First-principles data

[HSE06 hybrid DFT] tetragonal Sn₂CdBeAs₄ in I4̄: calculated band gap = 0.79 eV
[optB86b-vdW] orthorhombic RbOH·H₂O in Cmc2₁: density = 2.91 g/cm³, energy above competing phases = -24 meV/atom